SrZn2As2 (space group I4/mmm) by r²SCAN → gap slope with pressure -37.2 meV/GPa, calculated gap slope with log volume 2.11 eV, calculated least direct gap slope with log volume 0.16 eV, hydrostatic bulk modulus 56.5 GPa
MgScO(BO3) (space group Pmc21) by HSE → calculated least direct gap 5.37 eV, calculated band gap with spin-orbit coupling 5.29 eV
FeSi-type ZrSb by r²SCAN → superconducting temperature at other mu star (0.10) 0.00 K, superconducting temperature at other mu star (0.16) 0.00 K
ordered Sr0.75Ca0.25O (space group Pm-3m) by r²SCAN → volume 16.4 Å³/atom